Simulation summary

| compound | symmetry | system | functional | result |
|---|---|---|---|---|
| BaCdO2 | R-3m | - | DFT (PBEsol) | lowest Γ-point phonon frequency excluding acoustic modes (imaginary reported as negative) 72.71 cm^-1; mean clamped-ion dielectric constant 5.326; mean long-wavelength refractive index 2.308; Δn (ne − no) -0.100 |
| C15 Co₂Ti | - | +2% biaxial strain parallel to (110) | MEAM (force field) | lowest Γ-point phonon frequency excluding acoustic modes (imaginary reported as negative) 87.86 cm^-1 |